First-principles data

Within DFT-r2SCAN, tetragonal Ge2 Rh5 Y2 Zn1 in P4/mbm, tetragonal is found to have an average partial charge on yttrium by Bader partitioning of 1.73 e, an average partial charge on rhodium by Bader partitioning of -0.76 e, an average partial charge on zinc by Bader partitioning of 0.24 e and an average partial charge on germanium by Bader partitioning of 0.05 e.
Within r2SCAN+rVV10, K7NbP4 in Pmn21 is found to have an average partial charge on potassium by Bader partitioning of 0.74 e, an average partial charge on niobium by Bader partitioning of 1.45 e and an average partial charge on phosphorus by Bader partitioning of -1.66 e.
rhombohedral Cd1 I6 K2 Sr1 in R3, rhombohedral was studied in r2SCAN+rVV10, where its average partial charge on potassium by Bader partitioning equals 0.84 e, its average partial charge on strontium by Bader partitioning equals 1.54 e, its average partial charge on cadmium by Bader partitioning equals 0.95 e and its average partial charge on iodine by Bader partitioning equals -0.70 e.
Within r2SCAN+rVV10, orthorhombic Bi4 Sr1 Ti3 in Fmmm, orthorhombic is found to have an average partial charge on strontium by Bader partitioning of 1.34 e, an average partial charge on titanium by Bader partitioning of 0.95 e and an average partial charge on bismuth by Bader partitioning of -1.05 e.